DFT results

DFT (r2SCAN) run on Hf-Nb-Ga compound HfNb2Ga4 (I4/mmm) finished: plasma frequency = 2.71 eV, rms Fermi velocity = 4.58 ×10⁵ m/s, resistivity times mean free path = 33.0 ×10⁻¹⁶ Ω m², lowest plasma frequency = 2.67 eV, highest plasma frequency = 2.73 eV, resistivity times mean free path along best axis = 32.5 ×10⁻¹⁶ Ω m²